MoO3 (Pnma) by HSE06 => volume of the unit cell 233.9 Å³, number of formula units Z 4, volume per atom 14.62 Å³
Au2Na3Sn (Fd-3m) by r2SCAN => volume of the conventional unit cell 2266 Å³, number of formula units Z 16
Cd3MgS4 (P-43m) by HSE06+D3 => volume of the conventional unit cell (8 atoms) 190.2 Å³
MoNbRu3V (P4mm) by r2SCAN => conventional cell volume 87.96 Å³, number of formula units Z 1
Ca2AlC4 (I4/mmm) by LDA => unit cell volume (Z = 2) 188.8 Å³
Cu2Sb-type MnSbZn by r2SCAN => unit-cell volume (6 atoms) 114.0 Å³
Tc3Zr (Fm-3m) by PBEsol => unit cell volume (Z = 4) 247.7 Å³
ilmenite-type O3TiZn by PBE => conventional cell volume (hexagonal axes, 30 atoms) 320.4 Å³, volume per atom 10.68 Å³
Gd2O7Ti2 (Fd-3m) by r2SCAN => unit cell volume (88 atoms) 1054 Å³, volume per atom 11.98 Å³
AgGe3Ni4Y2 (P-4m2) by r2SCAN => volume of the conventional unit cell 162.0 Å³, number of formula units Z 1
InOSc2Zr (P4/mmm) by r2SCAN => volume of the unit cell (5 atoms) 88.55 Å³
La2BiO4Br (P4mm) by r2SCAN => conventional cell volume 154.9 Å³, number of formula units Z 1, volume per atom 19.36 Å³
β-HfMo2O8 (C2/c) by r²SCAN+rVV10 => volume of the unit cell 560.1 Å³, number of formula units Z 4
Hf4PdPt (P4/mmm) by rev-vdW-DF2 => unit cell volume (6 atoms) 115.4 Å³
MoNbRu4Ti2 (P4/mmm) by PBEsol => unit cell volume 116.8 Å³, number of formula units Z 1, volume per atom 14.60 Å³
O4PdSb (Cmmm) by r2SCAN => cell volume V 139.1 Å³, number of formula units Z 2
LaAsTe (Pnma) by r²SCAN+rVV10 => volume of the unit cell (Z = 4) 341.5 Å³
F2H2OV2 (C2/c) by r²SCAN+rVV10 => unit cell volume (28 atoms) 300.2 Å³, volume per atom 10.72 Å³
Hf5ZrO2 (C2) by MACE-MPA-0 (machine-learned potential) => unit-cell volume (16 atoms) 277.6 Å³
MgCdZn2O4 (Cmmm) by vdW-DF2 => volume of the unit cell 184.8 Å³, number of atoms in the cell 16
CuHfNiPd (Pmmm) by PBEsol => unit cell volume 56.18 Å³, number of atoms in the cell 4
In2Te4Zn (I-4) by r²SCAN+rVV10 => volume of the conventional unit cell 467.7 Å³, number of atoms in the cell 14
Mg4Pd3Zn (R-3m) by PBEsol => conventional cell volume (hexagonal axes) 381.2 Å³, number of formula units Z 3
LuPbPd (P-62m) by PBEsol => conventional cell volume (Z = 3) 191.1 Å³, volume per atom 21.23 Å³